Computed values

When ReGaSi [P4/nmm] is calculated with HSE06 with spin–orbit coupling, the Seebeck coefficient S (undoped, DOS scattering, 300 K) is 781 μV K⁻¹, the Seebeck coefficient S (undoped, DOS scattering, 600 K) is 394 μV K⁻¹ and the Seebeck coefficient S (undoped, DOS scattering, 900 K) is 274 μV K⁻¹.
When WMoS4 [P-3m1] is calculated with r2SCAN with spin–orbit coupling (remark: The undoped crystal's own electrons and holes change the coefficient by 10 μV/K or more up to 10¹⁸ per cm³ at 900 K, and the second set's often at heavier doping and lower temperature too. Those values hang on the gap, and on giving electrons and holes the same relaxation time. r2SCAN usually makes a gap too narrow. HSE06 gives these bands a gap of 1.33 eV), the Seebeck coefficient S (undoped, DOS scattering, 600 K) is 632 μV K⁻¹ and the Seebeck coefficient S (undoped, DOS scattering, 900 K) is 459 μV K⁻¹.
We ran HSE06 with spin–orbit coupling on Zn3In2S6 [P3m1] and found that its Seebeck coefficient S (undoped, DOS scattering, 600 K) is -614 μV K⁻¹ and its Seebeck coefficient S (undoped, DOS scattering, 900 K) is -406 μV K⁻¹.
We ran r2SCAN with spin–orbit coupling on VO(PO4) [P4/n] and found that its Seebeck coefficient S (undoped, DOS scattering, 900 K) is 868 μV K⁻¹.
When hexagonal ZnIn2S4 [P-3m1] is calculated with HSE06 with spin–orbit coupling, the Seebeck coefficient S (undoped, DOS scattering, 600 K) is -813 μV K⁻¹ and the Seebeck coefficient S (undoped, DOS scattering, 900 K) is -548 μV K⁻¹.
When InSbTe2 [R3m] is calculated with HSE06 with spin–orbit coupling, the Seebeck coefficient S (undoped, DOS scattering, 300 K) is -12 μV K⁻¹ and the Seebeck coefficient S (undoped, DOS scattering, 600 K) is -4 μV K⁻¹.
When AgCu2PS4 [I-42m] is calculated with r2SCAN with spin–orbit coupling, the Seebeck coefficient S (undoped, DOS scattering, 900 K) is -859 μV K⁻¹.
When LuBiO2 [R-3m] is calculated with HSE06 with spin–orbit coupling, the Seebeck coefficient S (undoped, DOS scattering, 300 K) is 1 μV K⁻¹, the Seebeck coefficient S (undoped, DOS scattering, 600 K) is 3 μV K⁻¹ and the Seebeck coefficient S (undoped, DOS scattering, 900 K) is 6 μV K⁻¹.
We ran r2SCAN with spin–orbit coupling on RbAuTe [Pmma] (remark: The undoped crystal's own electrons and holes change the coefficient by 10 μV/K or more up to 10¹⁸ per cm³ at 900 K, and the second set's often at heavier doping and lower temperature too. Those values hang on the gap, and on giving electrons and holes the same relaxation time. r2SCAN usually makes a gap too narrow. HSE06 gives these bands a gap of 1.40 eV) and found that its Seebeck coefficient S (undoped, DOS scattering, 600 K) is -717 μV K⁻¹ and its Seebeck coefficient S (undoped, DOS scattering, 900 K) is -508 μV K⁻¹.
When CdZnTe2 [Cm] is calculated with HSE06 with spin–orbit coupling, the Seebeck coefficient S (undoped, DOS scattering, 900 K) is -878 μV K⁻¹.
We ran r2SCAN with spin–orbit coupling on beta-LiAl [Fd-3m] (remark: The undoped crystal's own electrons and holes change the coefficient by 10 μV/K or more up to 10²⁰ per cm³ at 300 K, up to 10²¹ at 600 K and up to 10²¹ at 900 K, and the second set's often at heavier doping and lower temperature too. Those values, of which some even have their sign reversed, hang on the overlap, and on giving electrons and holes the same relaxation time. r2SCAN can close a real gap. HSE06 gives these bands no gap) and found that its Seebeck coefficient S (undoped, DOS scattering, 300 K) is 27 μV K⁻¹, its Seebeck coefficient S (undoped, DOS scattering, 600 K) is 60 μV K⁻¹ and its Seebeck coefficient S (undoped, DOS scattering, 900 K) is 65 μV K⁻¹.
We ran r2SCAN with spin–orbit coupling on CsCl-type IrAl (remark: The undoped crystal's own electrons and holes change the coefficient by 10 μV/K or more up to 10²¹ per cm³ at 300 K, up to 10²¹ at 600 K and up to 10²¹ at 900 K, and the second set's often at heavier doping and lower temperature too. Those values, of which some even have their sign reversed, hang on the overlap, and on giving electrons and holes the same relaxation time. HSE06 gives these bands no gap) and found that its Seebeck coefficient S (undoped, DOS scattering, 300 K) is 11 μV K⁻¹, its Seebeck coefficient S (undoped, DOS scattering, 600 K) is 25 μV K⁻¹ and its Seebeck coefficient S (undoped, DOS scattering, 900 K) is 45 μV K⁻¹.